DFT results

Task: estimate the HSE06 result for Ba3Mg4Cd2As6 (space group I4/mmm) (carriers: both).
Answer: least vertical distance from the electrons' band to the next, near its edge, in HSE06, up to 5 eV 0.10 eV, hole mass in HSE06, in the lightest direction 0.25 mₑ, hole mass in HSE06, in the heaviest direction 1.42 mₑ, assured density-of-states mass of the holes in HSE06 2.03 mₑ, complexity factor of the holes in HSE06 7.0 and assured complexity factor of the holes in HSE06 7.0

Task: estimate the PBEsol+SOC result for Ba3HfTiMnO9 (space group P3m1).
Answer: largest spin moment on one atom 2.654 μB and largest orbital moment on one atom, in size 0.025 μB

Task: estimate the r2SCAN+rVV10 result for BiI3 (space group P-31m).
Answer: isochoric specific heat at 298 K 0.167 J/(g K)

Q: What does r2SCAN with HSE06 band edges give for interstitial Ge in Ga2GeO5 (space group Cmcm) (in the growth that favours it most) (remark: further charges may be stable)?
A: The formation energy with Fermi level at valence band top (charge +3) is -5.54 eV, the formation energy with Fermi level at valence band top (charge +2) is -3.35 eV, the formation energy with Fermi level at valence band top (charge +1) is 1.13 eV and the formation energy with Fermi level at valence band top (charge 0) is 5.66 eV.

Q: What does r2SCAN give for BaCa2Ag4 (space group Immm)?
A: The elastic constant (C44) is 20.1 GPa, the elastic constant (C55) is 15.7 GPa and the elastic constant (C66) is 21.3 GPa.

Q: What does r2SCAN with HSE06 band edges give for C_In in MgZrIrIn (space group F-43m) (in the growth that favours it most)?
A: The formation energy with Fermi level in mid gap is 3.29 eV.

Task: estimate the r2SCAN+rVV10 result for C20H22N2O (space group P1).
Answer: energy above hull 141 meV/atom, cohesive energy 4.94 eV/atom and density 1.26 g/cm³

Q: What does PBEsol give for LiSbSe2 (space group R-3m) (remark: without LO-TO splitting)?
A: The highest zone-center phonon frequency is 246 cm⁻¹.

Q: What does r2SCAN+U give for A-site-ordered perovskite DyCu3Mn4O12?
A: The field gradient's asymmetry (Mn) is 0.00, the quadrupole coupling size (Mn) is 10.4 MHz, the highest NQR line (Mn) is 3.12 MHz, the field gradient Vzz (O) is -7.94 ×10²¹ V/m², the field gradient's asymmetry (O) is 0.88 and the quadrupole coupling size (O) is 4.91 MHz.

Q: What does r2SCAN give for SrAlSbO4 (space group P2_1/c)?
A: The formation energy is -2.53 eV per atom.

Task: estimate the r2SCAN result for La3Zn3Sn2 (space group Cmcm).
Answer: colour CIELAB (L*) 74, colour CIELAB (a*) -1, colour CIELAB (b*) 3 and colour CIELAB (C*) 3

Q: What does r2SCAN+rVV10 with HSE06 band edges give for Si_P in Ba2GeP2 (space group P2_1/c) (site 4e at 0.24 0.1 0.67)?
A: The unpaired electrons (charge +1) is 0.00, the unpaired electrons (charge 0) is 1 and the unpaired electrons (charge -1) is 0.00.

Q: What does r2SCAN+rVV10 shifted to the HSE06 gap give for Ag2PbCdCl6 (space group R-3)?
A: The refractive index at long wavelengths is 1.95, the electronic permittivity is 3.80, the refractive index at 589 nm is 2.00, the birefringence at long wavelengths is 0.018, the birefringence at 589 nm is 0.021 and the Abbe number is 25.

Task: estimate the r2SCAN+rVV10 result for HgTl4OSe (space group P2_1/m).
Answer: nearest neighbours (Tl–O) 2.26 Å, nearest neighbours (Tl–Se) 3.08 Å and nearest neighbours (Hg–Tl) 3.26 Å

Task: estimate the optB86b-vdW result for silicon monotelluride (space group Cmc2_1).
Answer: formation energy 0.03 eV per atom

Task: estimate the r2SCAN+rVV10 result for Ba2GeBr6 (space group P2_1/c).
Answer: mean Bader basin volume (Ba) 27.0 Å³, mean Bader basin volume (Ge) 17.2 Å³ and mean Bader basin volume (Br) 37.3 Å³